Simulation summary

Calculations on LuMg2Ir (#63) with r2SCAN meta-GGA yield a bulk modulus K of 81 GPa.

Calculations on Ca4CdSnPb (#160) (1/1 superlattice) with MACE-MPA-0 (machine-learned potential) yield a bulk modulus K of 31 GPa.